crystal; space group; functional; phonon free energy at 50 K [meV per atom]; phonon free energy at 100 K [meV per atom]; phonon free energy at 200 K [meV per atom]; phonon free energy at 298 K [meV per atom]; phonon free energy at 600 K [meV per atom]; phonon free energy at 1000 K [meV per atom]
BaP2; P21/c; r²SCAN+rVV10; 34; 29; 8; -23; -161; -403
ordered Sc0.125Al0.875N; No. 8; r2SCAN; 94; 94; 91; 82; 26; -100